According to r2SCAN, Ba2SnS4 (Ama2) has a refractive index na (E ∥ a) of 2.174, a refractive index for light polarized along the b axis of 2.125 and a refractive index nc (E ∥ c) of 2.211.
At the r²SCAN+rVV10 level, AgAs15 (P-1, #2) shows a mean atomic volume of 24.2 Å^3/atom.
At the r2SCAN level, ZnIn2GeN4 (I-4, #82) shows a shear modulus of elasticity of 74 GPa and a Young's modulus (Y) of 192 GPa.
At the r²SCAN+rVV10 level, Sr(PF6)2 (P-4m2) shows a maximum phonon wavenumber of 970 cm⁻¹ and a zone-center wavenumber νLO of the highest longitudinal mode of 970 cm⁻¹.
At the r2SCAN level, V4Zn (I4/mmm) shows a C11 of 203 GPa, a C12 of 126 GPa, a C13 of 101 GPa, a C33 of 170 GPa, a C44 of 45.6 GPa and a C66 of 81.4 GPa.
According to PET-OMat-S (machine-learned potential), BaRu2GeP (I4mm) has a heat of formation of -0.67 eV atom⁻¹.
According to r2SCAN, YC (C2/m) has a heat of formation of -0.38 eV atom⁻¹.
At the LDA level, C2HCl5 (Pnma) (+2.4% uniaxial strain along [001]) shows a computed minimum direct energy gap of 4.339 eV.